First-principles data

According to TM, hexagonal NiMgP (space group P-6m2, hexagonal) has a density of electronic states g(E) within roughly 0.2 eV on either side of the Fermi level of 0.401 states/eV per atom and a mean magnitude of the group velocity on the Fermi surface of 6.999 10⁵ m/s.

According to r²SCAN+rVV10 with HSE06 band edges, Fd-3m LaRu2(100) on a Fm-3m SrO(100) substrate (remark: this method failed a lab check: a barrier's change between two metals on one substrate) has a Schottky barrier Φ_n of 0.833 eV and a Schottky barrier Φ_p of 3.94 eV.

According to r²SCAN+rVV10 shifted to the HSE06 gap, monoclinic Sn2SiS4 (space group P21/m, monoclinic) has a long-wavelength refractive index of 2.82, a high-frequency relative permittivity of 7.93, a refractive index at 589 nm of 3.15, a Δn (long-wavelength limit) of 0.128, an optical anisotropy Δn (589 nm) of 0.267 and a threshold energy for direct absorption of 1 per micrometer of 2.50 eV.

At the hybrid DFT (HSE06) level, monoclinic (C6H8N4)Cl2 (space group C2/m, monoclinic) shows a computed min. direct gap of 3.71 eV and a computed band gap including spin-orbit coupling of 3.64 eV.

According to DFT (r2SCAN), rhombohedral Zn12Ni5Ca2 (space group R-3m, rhombohedral) has an optical absorption per unit volume of a small spherical particle in water between 400 and 700 nm of 18 μm²/μm³ and an optical absorption per unit volume of a small spherical particle in water between 700 and 1350 nm of 4.3 μm²/μm³.

At the r²SCAN with HSE06 band edges level, a hydrogen interstitial (H_i) in cubic ordered Ga0.875Al0.125As (space group F-43m, cubic) (in the growth limit that most favours this defect) shows an E_f(q = +1, E_F = E_VBM) of 1.43 eV, an E_f(q = 0, E_F = E_VBM) of 2.80 eV and an E_f(q = -1, E_F = E_VBM) of 3.00 eV.

At the DFT (LDA) level, rucklidgeite (PbBi2Te4) (space group R-3m) shows a lowest optical-branch frequency at the BZ center (negative for an imaginary mode) of 33.09 cm⁻¹.

At the r²SCAN+SOC level, a (11-20) slab of hexagonal SrAs (space group P-6m2, hexagonal) (7.2 Å thick) (remark: doubtful: it includes the strain energy of another functional's geometry) shows a γ_surf of 0.9 J/m^2.

According to r²SCAN+rVV10, tetragonal BiAl2Sb (space group I-42d, tetragonal) has an averaged Al self-IFC of 124 N/m, an averaged Bi self-IFC of 132 N/m and an averaged Sb self-IFC of 142 N/m.

At the DFT (r2SCAN) level, Sr3ScAl2O8 (space group C2/c) shows a V/N of 14 Å³/atom.

At the DFT (LDA) level, monoclinic ordered BaZn0.5Cd0.5Sn (space group C2/m, monoclinic) shows a density of electronic states g(E) within roughly 0.4 eV on either side of the Fermi level of 0.339 states/eV per atom.

According to r²SCAN+rVV10, trigonal Zn2Cu2Ba3As4 (space group P-3m1, trigonal) has a 5p orbital population per Ba atom (occupied states) of 6.0, a Ba 5p-band center vs. E_F (occupied states) of -13.89 eV, a 3d orbital population per Cu atom (occupied states) of 9.8, a Cu 3d-band center vs. E_F (occupied states) of -3.11 eV, a 3d orbital population per Zn atom (occupied states) of 10 and a Zn 3d-band center vs. E_F (occupied states) of -7.67 eV.

According to r²SCAN+rVV10, C6H12N2O5 (space group C2/c) has a H–N nearest-neighbor distance of 1.01 angstrom, a C–H nearest-neighbor distance of 1.09 angstrom and a C–O nearest-neighbor distance of 1.23 angstrom.

At the hybrid DFT (HSE06) level, orthorhombic GaMg3As3 (space group Pnma, orthorhombic) shows a computed band gap of 0.9 eV.

According to DFT (r2SCAN), a (100) slab of tetragonal Al4Ir5Mn (space group P4/mmm, tetragonal) (terminated by Mn0.5Al2.5 (out of MnAl4) over 5 Ir and, on the other side, terminated by Mn0.5Al1.5 (out of MnAl4) over 5 Ir) has a mean specific surface energy of 2.97 J/m^2 and a directionally averaged mean tensile surface stress f of 2.7 N/m.

According to DFT (r2SCAN), ZnMo6N6 (space group Fm-3m) has a mass per unit volume of 8.34 g/cm^3, an energy relative to competing phases of 188 meV/atom, a crystal binding energy relative to isolated atoms of 5.25 eV per atom and a total density of states (TDOS) at E_F of 0.38 per eV per atom.

According to DFT (r2SCAN), monoclinic Cs5F4Cl (space group C2/m, monoclinic) has a V/N of 30 Å³/atom.

According to r²SCAN+rVV10, monoclinic PaTh2Sr3P6 (space group C2/m, monoclinic) has a N(E_F) including spin-orbit coupling of 0.46 per eV per atom.

According to r²SCAN+rVV10, monoclinic CrCuCs2S4 (space group C2/c, monoclinic) has an average atomic basin volume of cesium from Bader analysis of 36.5 Å3, an average atomic basin volume of copper from Bader analysis of 13.0 Å3, an average atomic basin volume of chromium from Bader analysis of 9.8 Å3 and an average atomic basin volume of sulfur from Bader analysis of 31.3 Å3.

According to r²SCAN+rVV10, ZnInSnCl5 (space group C2/c) has an E_above_hull of 75 meV/atom, a crystal binding energy relative to isolated atoms of 2.98 eV per atom, a mass per unit volume of 3.37 g/cm^3 and a ΔE_f with SOC of -1.183 eV per atom.

At the DFT (r2SCAN) level, tetragonal Ga2Ni9Ta (space group P4/mmm, tetragonal) shows a hyperbolic window width of 0.00 eV and a mean imaginary dielectric constant ε₂ due to interband transitions at wavelengths of 800 to 2500 nm of 55.

At the hybrid DFT (HSE06) level, orthorhombic ordered Sc0.5Al0.5N (space group Pmc21, orthorhombic) shows a computed band gap of 2.9 eV.

At the hybrid DFT (HSE06) level, tetragonal TaRb2Br5Cl (space group I4mm, tetragonal) shows a size of the largest magnetic moment inside any tantalum atomic sphere of 0.54 μ_B.

According to r²SCAN + spin-orbit coupling, monoclinic V2TiHg2S6 (space group C2/m, monoclinic) has an orbital magnetic moment of vanadium with spins along the b axis of -0.026 μ_B.